{"formula": "orthorhombic yttrium indium oxide (YInO3)", "sg": "Pnma", "xc": "hybrid DFT (HSE06)", "mean electron mass [electron masses]": 0.38}
{"formula": "2H-molybdenum ditelluride", "case": "(11-20) in-plane biaxial strain of +1.5%, no out-of-plane cell relaxation", "xc": "vdW-DF3-opt2", "remark": "doubtful", "mean electron mass [electron masses]": 0.55}
{"formula": "orthorhombic LaSc3O6", "sg": "Imm2", "case": "(010) in-plane biaxial strain of +1%, no out-of-plane cell relaxation", "xc": "DFT (PBEsol)", "mean electron mass [electron masses]": 1.69}
{"formula": "Zn2SiO4", "sg": "Pbam", "xc": "DFT (r2SCAN)", "mean electron mass [electron masses]": 0.30}
{"formula": "trigonal CaAgIrF6", "sg": "P-31c", "xc": "DFT (r2SCAN)", "mean electron mass [electron masses]": 0.63}
{"formula": "triclinic ordered Ga0.75Al0.25P0.5Sb0.25As0.25", "sg": "P1", "case": "1 GPa", "xc": "DFT (r2SCAN)", "mean electron mass [electron masses]": 0.15}
{"formula": "triclinic C17H22B10", "sg": "P-1", "case": "4 GPa", "xc": "HSE06+D3(BJ)", "mean electron mass [electron masses]": 2.57}
{"formula": "monoclinic Sr2GaRuO6", "sg": "C2/m", "xc": "DFT (r2SCAN)", "mean electron mass [electron masses]": 1.60}
{"formula": "rhombohedral Ag3AsO3", "sg": "R3c", "case": "(0001) in-plane biaxial strain of +1.5%, no out-of-plane cell relaxation", "xc": "DFT (LDA)", "mean electron mass [electron masses]": 1.18}
{"formula": "Ca2LaNbO6", "sg": "R-3", "xc": "WC", "mean electron mass [electron masses]": 0.98}
{"formula": "monoclinic hafnium trisulfide (HfS3)", "sg": "P21/m", "case": "uniaxial strain ∥ [100]: +3%", "xc": "TASK", "mean electron mass [electron masses]": 0.62}
{"formula": "orthorhombic CaLaAuSSe2", "sg": "Cmcm", "xc": "DFT (PBEsol)", "mean electron mass [electron masses]": 0.21}
{"formula": "orthorhombic TlInCl2", "sg": "Amm2", "xc": "r2SCAN+rVV10", "mean electron mass [electron masses]": 0.37}
{"formula": "tetragonal C10H6CuN4NiS4", "sg": "P42/mmc", "xc": "r2SCAN+rVV10", "mean electron mass [electron masses]": 20.00}
{"formula": "orthorhombic C7H8S3", "sg": "P212121", "xc": "r2SCAN+rVV10", "mean electron mass [electron masses]": 8.10}
{"formula": "LaTaO4", "sg": "I41/a", "case": "at 20 GPa", "xc": "DFT (PBEsol)", "mean electron mass [electron masses]": 1.69}
{"formula": "orthorhombic KBeScSe3", "sg": "Cmcm", "xc": "DFT (r2SCAN)", "mean electron mass [electron masses]": 0.80}
{"formula": "tetragonal SrBeGeO4", "sg": "I-4", "xc": "DFT (r2SCAN)", "mean electron mass [electron masses]": 0.46}
{"formula": "NaIn2GaF6", "sg": "Fm-3m", "xc": "DFT (r2SCAN)", "mean electron mass [electron masses]": 0.48}
{"formula": "trigonal ordered MoTe1.5S0.5", "sg": "P3m1", "xc": "r2SCAN+rVV10", "mean electron mass [electron masses]": 0.86}
{"formula": "monoclinic Mn13Al4Sb2Si2O28", "sg": "C2/m", "xc": "r2SCAN+U", "mean electron mass [electron masses]": 0.40}
{"formula": "orthorhombic chlorogermane (GeH3Cl)", "sg": "Cmc21", "xc": "r2SCAN+rVV10", "mean electron mass [electron masses]": 0.57}
{"formula": "tetragonal ordered Mg0.5Cd0.5Se", "sg": "I-42d", "xc": "r2SCAN+D3(BJ)+SOC", "mean electron mass [electron masses]": 0.18}
{"formula": "monoclinic PaBrCl3", "sg": "C2/m", "xc": "r2SCAN+rVV10", "mean electron mass [electron masses]": 14.00}
{"formula": "KHgPuS3", "sg": "Cmcm", "xc": "r2SCAN+rVV10", "mean electron mass [electron masses]": 4.90}
{"formula": "NaLaBi2O6", "sg": "R3", "xc": "DFT (PBEsol)", "mean electron mass [electron masses]": 0.52}
{"formula": "HfZrIr2Sb2", "sg": "Pm", "xc": "DFT (r2SCAN)", "mean electron mass [electron masses]": 0.46}
{"formula": "trigonal ordered Ga0.75Al0.25P0.25As0.75", "sg": "P3m1", "case": "+2% (10-10) biaxial strain", "xc": "DFT (r2SCAN)", "mean electron mass [electron masses]": 0.08}
{"formula": "orthorhombic Li2MgCl4", "sg": "Cmmm", "xc": "PBEsol+D3(BJ)", "mean electron mass [electron masses]": 0.40}
{"formula": "Ag2PbZrF8", "sg": "Pmmm", "xc": "DFT (r2SCAN)", "mean electron mass [electron masses]": 1.60}
{"formula": "orthorhombic K4Ca2Cd2Bi3Sb", "sg": "Fmm2", "xc": "DFT (LDA)", "mean electron mass [electron masses]": 0.07}
{"formula": "orthorhombic KFe2S3", "sg": "Cmcm", "xc": "DFT (r2SCAN)", "mean electron mass [electron masses]": 16.00}